Crystal & Symmetry & Functional & Result \\
\hline
Ca$_4$SiTe$_2$ & I-42d, no. 122 & r²SCANh & cell volume V 817.9 Å³; number of formula units Z 4; volume per atom 29.21 Å³ \\
InCuAsO$_5$ & P4/nmm, no. 129 & r²SCAN+rVV10 & cell volume 204.3 Å³; number of atoms in the cell 16; volume per atom 12.77 Å³ \\
Al$_2$BaO$_4$ & C2, no. 5 & SevenNet-0 (machine-learned potential) & unit cell volume 431.8 Å³; number of formula units Z 4 \\
AlCu$_2$OsSi & I4mm, no. 107 & r2SCAN & unit-cell volume 124.3 Å³; number of atoms in the cell 10; volume per atom 12.43 Å³ \\
Ga2AlNSb2 & P3m1 & optB88-vdW & cell volume V (6 atoms) 142.8 Å³; volume per atom 23.79 Å³ \\
VMnRbF$_6$ & Imma, no. 74 & PBE+U & conventional cell volume (36 atoms) 619.9 Å³ \\
Pb2MgF6 & I4/mmm & HSE06 & unit cell volume (18 atoms) 247.3 Å³; volume per atom 13.74 Å³ \\
GaMg$_2$CaN$_3$ & P6$_3$mc, no. 186 & r2SCAN & cell volume (14 atoms) 176.4 Å³; volume per atom 12.60 Å³ \\
ZrWSi2 & P-6m2 & r²SCAN+rVV10 & volume of the conventional unit cell (Z = 1) 68.84 Å³; volume per atom 17.21 Å³ \\
Sn$_3$Au$_2$Mn & P-4m2, no. 115 & r2SCAN & volume of the conventional unit cell 139.9 Å³; number of atoms in the cell 6 \\
WCu$_2$O$_4$ & P2/c, no. 13 & r²SCAN+rVV10 & unit cell volume 169.8 Å³; number of formula units Z 2 \\
BaSrHf2O6 & I-42m & r²SCAN+rVV10 & unit cell volume 280.4 Å³; number of formula units Z 2 \\
PdSb2 & Pnnm & PBEsol & unit-cell volume (Z = 2) 140.2 Å³ \\
Co$_3$Hf$_3$GeSi$_2$ & P-62m, no. 189 & SevenNet-0 (machine-learned potential) & unit cell volume 132.9 Å³; number of atoms in the cell 9 \\
Sn$_2$NaF$_5$ & Ccce, no. 68 & r²SCAN+rVV10 & conventional cell volume (32 atoms) 502.1 Å³; volume per atom 15.69 Å³ \\
Ga3P2As & P3m1 & MACE-MPA-0+D3(BJ) (machine-learned potential) & cell volume V (6 atoms) 126.5 Å³ \\
Mg3Y2Cu & P63/mmc & SevenNet-0 (machine-learned potential) & unit-cell volume (Z = 2) 280.4 Å³ \\
CrMnTeSeI & Pnma, no. 62 & r²SCAN+rVV10 & unit cell volume (20 atoms) 520.6 Å³ \\
Ga$_4$In$_5$Ag & P4/mmm, no. 123 & r2SCAN & conventional cell volume 218.1 Å³; number of atoms in the cell 10 \\
Li2NaZnF6 & I4/m & PET-MAD-S 1.6 (machine-learned potential) & cell volume V (Z = 2) 238.0 Å³; volume per atom 11.90 Å³ \\
CsAu3Ga4 & P4/mmm & r²SCAN+rVV10 & unit cell volume (8 atoms) 188.4 Å³; volume per atom 23.55 Å³ \\
ScYSe$_2$ & R-3m, no. 166 & r2SCAN & conventional cell volume (hexagonal axes) 265.4 Å³; number of atoms in the cell 12 \\
VTi2SiC4 & P3m1 & PET-OMat-S (machine-learned potential) & unit cell volume (Z = 1) 97.16 Å³ \\
BiIn & P4/nmm, no. 129 & PBE+D3(BJ) & volume of the unit cell (Z = 2) 117.7 Å³; volume per atom 29.43 Å³ \\